Simulation summary

Crystal	Space group	Functional	Result
HfZrO₄	P2/c	DFT (r2SCAN)	conventional cell volume 148.3 Å³; number of atoms in the cell 12; volume per atom 12.36 Å³
BeWO4	Pm-3n	hybrid DFT (HSE06)	unit cell volume 837.4 Å³; number of atoms in the cell 36; volume per atom 23.26 Å³
Ti₂IrZn₂	Cmmm	DFT (r2SCAN)	unit cell volume 148.9 Å³; number of formula units Z 2
Hf9VIr3Si	P63/mmc	DFT (r2SCAN)	cell volume V 532.6 Å³; number of formula units Z 2
layered hexagonal ScN	-	optB88-vdW	unit cell volume 54.13 Å³; number of atoms in the cell 4
Cs₂CaTe₂	Ibam	optB88-vdW	cell volume V 1000 Å³; number of formula units Z 4; volume per atom 50.02 Å³
galena (PbS)	Fm-3m	AM05	unit-cell volume 211.2 Å³; number of formula units Z 4
HfBr₄	P2/c	r²SCAN+D3(BJ)	unit cell volume 323.2 Å³; number of atoms in the cell 10
LiMgH₂	P4/mmm	DFT (r2SCAN)	unit cell volume 47.50 Å³; number of formula units Z 1
SrIr₂SiAs	I4mm	DFT (r2SCAN)	conventional cell volume 185.0 Å³; number of formula units Z 2
Hf2V2C3N	Pmmm	DFT (LDA)	cell volume V 82.83 Å³; number of atoms in the cell 8; volume per atom 10.35 Å³
EuPt₄Cu	P-6m2	DFT (r2SCAN)	unit cell volume (6 atoms) 107.3 Å³
MgZnSe₂	Pmn2₁	WC	cell volume V 196.8 Å³; number of formula units Z 2
Zr₂Ta₃Si₄	P2₁/c	DFT (r2SCAN)	unit cell volume (Z = 2) 297.0 Å³
SnAsS	P-1	r²SCAN+D3(BJ)	unit-cell volume (6 atoms) 163.6 Å³
TiFe₃N	P4/nmm	DFT (r2SCAN)	unit cell volume 110.4 Å³; number of atoms in the cell 10